Simulation summary

With r²SCAN, we obtain for LuCuO₂ in P6₃/mmc a constant-volume heat capacity at 50 K of 23.2 J/(mol K), a constant-volume heat capacity at 100 K of 42.8 J/(mol K), a constant-volume heat capacity at 200 K of 68.0 J/(mol K), a constant-volume heat capacity at 298 K of 81.2 J/(mol K), a constant-volume heat capacity at 600 K of 94.0 J/(mol K) and a constant-volume heat capacity at 1000 K of 97.6 J/(mol K).